When antisite Y on the Sc sublattice in YScO₂Se (space group P2₁/m) is calculated with r2SCAN with HSE06 band edges, the number of unpaired spins in charge state +1 is 1 and the number of unpaired spins in charge state 0 is 0.00. When interstitial Zr in β-ZrNBr is calculated with r2SCAN+rVV10 with HSE06 band edges (remark: further charges may be stable), the number of unpaired spins in charge state +4 is 0.00, the number of unpaired spins in charge state +3 is 1 and the number of unpaired spins in charge state +2 is 2. When antisite Mg on the vanadium sublattice in Mg₂VN₃ (space group Cmc2₁) is calculated with r2SCAN with HSE06 band edges, the number of unpaired spins in charge state +3 is 0.00, the number of unpaired spins in charge state +2 is 1, the number of unpaired spins in charge state -2 is 1 and the number of unpaired spins in charge state -3 is 0.00. We ran r2SCAN with HSE06 band edges on substitutional W on the Sb site in K₃Cd₂SbO₆ (space group C2/m) (remark: further charges may be stable) and found that its number of unpaired spins in charge state +1 is 0.00 and its number of unpaired spins in charge state 0 is 1. When substitutional B on the C site in Al₄SiC₄ (space group P6₃mc) (2b site (1/3, 2/3, 0.21)) is calculated with r2SCAN with HSE06 band edges (remark: further charges may be stable), the number of unpaired spins in charge state 0 is 1 and the number of unpaired spins in charge state -1 is 0.00. When interstitial Ti in GaAs is calculated with r2SCAN with HSE06 band edges (remark: further charges may be stable), the number of unpaired spins in charge state +2 is 2 and the number of unpaired spins in charge state +1 is 3. We ran r2SCAN+rVV10 with HSE06 band edges on interstitial Li in CsOH·3H₂O (space group P2₁/c) (remark: further charges may be stable) and found that its number of unpaired spins in charge state +1 is 0.00 and its number of unpaired spins in charge state 0 is 1. We ran r2SCAN with HSE06 band edges on Cl on O's site in Ag2W2O7 (space group P-1) (site 2i at 0.17 0.51 0.7) and found that its number of unpaired spins in charge state +1 is 0.00, its number of unpaired spins in charge state 0 is 1 and its number of unpaired spins in charge state -1 is 0.00. When N on Se's site in OsSbSe (space group P21/c) is calculated with r2SCAN with HSE06 band edges (remark: further charges may be stable), the number of unpaired spins in charge state +2 is 1, the number of unpaired spins in charge state +1 is 0.00 and the number of unpaired spins in charge state -1 is 0.00. We ran r2SCAN with HSE06 band edges on a missing Si atom in La₃AgSiS₇ (space group P6₃) (remark: further charges may be stable) and found that its number of unpaired spins in charge state +2 is 0.00, its number of unpaired spins in charge state +1 is 1, its number of unpaired spins in charge state 0 is 0.00, its number of unpaired spins in charge state -2 is 0.00 and its number of unpaired spins in charge state -4 is 0.00. When Cu on Mg's site in MgCN2 (space group P63/mmc) is calculated with r2SCAN with HSE06 band edges, the number of unpaired spins in charge state +1 is 2, the number of unpaired spins in charge state 0 is 1 and the number of unpaired spins in charge state -1 is 0.00. We ran r2SCAN with HSE06 band edges on substitutional Zr on the Sc site in monoclinic BiScO₃ (Wyckoff 4e, x = 0, y = 0.25, z = 0.25) and found that its number of unpaired spins in charge state +1 is 0.00, its number of unpaired spins in charge state 0 is 1 and its number of unpaired spins in charge state -1 is 0.00.